Calculations on SrCoNi (Imma, #74) with DFT-r2SCAN yield an energy above the convex hull of 296 meV/atom, a cohesive energy of 3.46 eV/atom, a total density of states (TDOS) at E$_F$ of 0.55 per eV per atom, a Sommerfeld parameter γ from the bare DOS at E$_F$ of 3.87 mJ/(mol K²) and a ρ of 6.54 g/cm³.
With r²SCAN+U, we obtain for Sr$_3$CaFe$_4$O$_{12}$ (P4/mmm, #123) an energy above the convex hull of 13 meV/atom, a total density of states (TDOS) at E$_F$ of 0.11 per eV per atom, a Sommerfeld parameter γ from the bare DOS at E$_F$ of 5.2 mJ/(mol K²) and a ρ of 5.30 g/cm³.
Calculations on Pd14AuGe (Amm2) with DFT-r2SCAN yield an energy above the convex hull of 60 meV/atom, a cohesive energy of 4.11 eV/atom, a total density of states (TDOS) at E$_F$ of 1.20 per eV per atom, a Sommerfeld parameter γ from the bare DOS at E$_F$ of 45.4 mJ/(mol K²), a ρ of 12.1 g/cm³ and a ΔH$_f$ (incl. SOC) of -0.073 eV/atom.
With DFT-r2SCAN, we obtain for LaFeNi (Imma, #74) an energy above the convex hull of 179 meV/atom, a cohesive energy of 4.41 eV/atom, a total density of states (TDOS) at E$_F$ of 0.76 per eV per atom, a Sommerfeld parameter γ from the bare DOS at E$_F$ of 5.37 mJ/(mol K²) and a ρ of 8.05 g/cm³.
Calculations on HfTa$_3$C$_4$ (Pm$\bar{3}$m, #221) with DFT-r2SCAN yield an energy above the convex hull of 11 meV/atom, a cohesive energy of 8.39 eV/atom, a total density of states (TDOS) at E$_F$ of 0.27 per eV per atom, a Sommerfeld parameter γ from the bare DOS at E$_F$ of 5.12 mJ/(mol K²), a ρ of 14.02 g/cm³ and a ΔH$_f$ (incl. SOC) of -0.794 eV/atom.
Calculations on Pt$_2$VAl (P4/mmm, #123) with DFT-r2SCAN yield an energy above the convex hull of 31 meV/atom, a cohesive energy of 5.77 eV/atom, a total density of states (TDOS) at E$_F$ of 0.32 per eV per atom, a Sommerfeld parameter γ from the bare DOS at E$_F$ of 3.04 mJ/(mol K²), a ρ of 13.44 g/cm³ and a ΔH$_f$ (incl. SOC) of -0.841 eV/atom.
With DFT-r2SCAN, we obtain for La$_5$Ru$_2$ (C2/c, #15) an energy above the convex hull of 6 meV/atom, a cohesive energy of 4.89 eV/atom, a total density of states (TDOS) at E$_F$ of 0.95 per eV per atom, a Sommerfeld parameter γ from the bare DOS at E$_F$ of 15.61 mJ/(mol K²) and a ρ of 7.06 g/cm³.
Calculations on Rh6CuZn (C2/m) with DFT-r2SCAN yield an energy above the convex hull of 21 meV/atom, a cohesive energy of 4.84 eV/atom, a total density of states (TDOS) at E$_F$ of 0.79 per eV per atom, a Sommerfeld parameter γ from the bare DOS at E$_F$ of 14.88 mJ/(mol K²) and a ρ of 11.55 g/cm³.